Computed values

Task: estimate the r²SCAN+U result for CrNa4SbO6 (C2).
Answer: magnetic moment 0.00 μB/formula unit

Q: What does r²SCAN+U give for CoKO2 (P212121)?
A: The magnetic moment is 0.00 μB/formula unit.

Task: estimate the r²SCAN+rVV10 result for U2O3Cl4 (C2/m).
Answer: magnetic moment 0.00 μB/formula unit

Q: What does r²SCANh give for Tb4O4S3 (Amm2) (remark: 4f moments left out)?
A: The magnetic moment is 0.00 μB/formula unit.